First-principles data

skutterudite Ge₃Ir₂Se₃ / strained cells' levels (r2SCAN, without spin-orbit coupling) / CBM deformation potential E_def: 5.2 eV